Ca2BiAs (#123) | r²SCAN+rVV10 | V/N: 27 Å³ per atom
GaAlPSb (#8) | DFT-r2SCAN | V/N: 24 Å³ per atom